Nd3MoO7 (space group P212121)
functional: r2SCAN+U
elastic stiffness C11: 242 GPa
elastic stiffness C12: 72.7 GPa
elastic stiffness C13: 134 GPa
elastic stiffness C22: 139 GPa
elastic stiffness C23: 70.0 GPa
elastic stiffness C33: 217 GPa

monoclinic CsCoRhS3 (space group P21/m)
functional: r2SCAN meta-GGA
calculated energy gap: 0.74 eV

Sr2CaBi2 (space group P-3m1), (0001) surface, ending in Sr over Bi
functional: r2SCAN+rVV10
surface energy: 0.45 J/m2

tetragonal Hf3CuZn2 (space group P4/mmm)
functional: DFT (PBEsol)
average volume per atom: 17.0 Å^3/atom

cubic ZnIn2 (space group Fm-3m)
functional: r2SCAN meta-GGA
g(E_F): 0.35 per eV per atom

monoclinic Pd2AgSn8 (space group C2/m)
functional: r2SCAN meta-GGA
real part of the dielectric constant at a wavelength of 633 nm: -18
imaginary relative permittivity (2nk) at 633 nm: 26

tetragonal Ca4Ag4Bi3Sb (space group I4mm)
functional: r2SCAN meta-GGA
remark: without LO-TO splitting
highest phonon wavenumber at q = 0 (without LO–TO splitting): 169 1/cm

Fm-3m Cu(111) on I41md NbP(101), fit 4
functional: r2SCAN+rVV10
ideal work of separation (W_sep): 2.99 J/m2
shortest nearest-neighbour distance across the interface: 2.18 Å
ΔΦ (Cu relative to NbP): 0.354 eV